{"compound": "wurtzite aluminum arsenide", "space_group": "P6_3mc", "method": "LDA", "cell volume (4 atoms) [Å³]": 89.90}
{"compound": "TiSn2O6", "space_group": "P-42_1m", "method": "r2SCAN", "unit cell volume (18 atoms) [Å³]": 207.5}
{"compound": "FeNi6", "space_group": "Immm", "method": "SevenNet-0 (machine-learned potential)", "volume of the unit cell (14 atoms) [Å³]": 152.0}
{"compound": "CNI", "space_group": "R3m", "method": "r2SCAN+D4", "unit-cell volume (hexagonal axes, 9 atoms) [Å³]": 233.1}
{"compound": "Ba2Li2STeF2", "space_group": "P4mm", "method": "LDA", "unit cell volume (8 atoms) [Å³]": 166.6}
{"compound": "Sc2GeS", "space_group": "R-3m", "method": "HSE06", "unit cell volume (hexagonal axes) [Å³]": 233.3, "number of formula units Z": 3}
{"compound": "cesium lead bromide", "space_group": "R-3c", "method": "B3LYP", "unit cell volume (hexagonal axes) [Å³]": 1313, "number of atoms in the cell": 30, "volume per atom [Å³]": 43.76}
{"compound": "BeZn3S4", "space_group": "P-4m2", "method": "r2SCAN+D3(BJ)", "unit cell volume [Å³]": 143.5, "number of formula units Z": 1}
{"compound": "Cd2Zn3S2Se3", "space_group": "R3m", "method": "LDA", "cell volume (hexagonal axes) [Å³]": 691.0, "number of formula units Z": 3}
{"compound": "vacancy-ordered double perovskite cesium hexabromoplatinate", "method": "r2SCAN", "volume of the conventional unit cell [Å³]": 1259, "number of formula units Z": 4}
{"compound": "Ni3In2Bi5", "space_group": "P2_1/m", "method": "r2SCAN+rVV10", "volume of the unit cell (20 atoms) [Å³]": 482.2, "volume per atom [Å³]": 24.11}
{"compound": "In3GaAs3Sb", "space_group": "Pm", "method": "BEEF-vdW", "volume of the conventional unit cell [Å³]": 243.5, "number of formula units Z": 1, "volume per atom [Å³]": 30.43}
{"compound": "TiFeCo4Si2", "space_group": "P4/mmm", "method": "r2SCAN", "unit-cell volume [Å³]": 90.64, "number of formula units Z": 1}
{"compound": "AgAl", "space_group": "P2/m", "method": "EAM (force field)", "remark": "doubtful: it relaxed to a cell whose proportions differ from the given one's by over 8%", "volume of the conventional unit cell (6 atoms) [Å³]": 100.1}
{"compound": "Al2PSb", "space_group": "R3m", "method": "r2SCAN", "cell volume (hexagonal axes) [Å³]": 297.0, "number of formula units Z": 3}
{"compound": "SrNiMnAs2", "space_group": "I-4m2", "method": "r2SCAN", "volume of the unit cell (Z = 2) [Å³]": 198.3, "volume per atom [Å³]": 19.83}
{"compound": "Ga4Al2AsP5", "space_group": "P1", "method": "PBEsol", "cell volume V [Å³]": 247.2, "number of formula units Z": 1}
{"compound": "In4GeTe4", "space_group": "P-3m1", "method": "r2SCAN+rVV10", "volume of the unit cell [Å³]": 615.6, "number of formula units Z": 2}
{"compound": "Ni7Cu3Te2", "space_group": "P-4m2", "method": "PBE", "conventional cell volume (Z = 1) [Å³]": 180.1, "volume per atom [Å³]": 15.01}
{"compound": "Ca5PaN5", "space_group": "C2/m", "method": "r2SCAN", "unit cell volume [Å³]": 367.6, "number of formula units Z": 2}
{"compound": "Ag2NiF4", "space_group": "Pbam", "method": "r2SCAN", "volume of the conventional unit cell [Å³]": 179.8, "number of atoms in the cell": 14, "volume per atom [Å³]": 12.84}
{"compound": "FeTi4(PO4)6", "space_group": "C2", "method": "r2SCAN+U", "conventional cell volume [Å³]": 1781, "number of atoms in the cell": 140, "volume per atom [Å³]": 12.72}
{"compound": "PbGe", "space_group": "F-43m", "method": "PBE", "volume of the unit cell (8 atoms) [Å³]": 267.6}
{"compound": "ordered Mg0.25Cd0.75Te", "space_group": "Pmm2", "method": "PET-OMat-S (machine-learned potential)", "unit cell volume [Å³]": 286.9, "number of atoms in the cell": 8}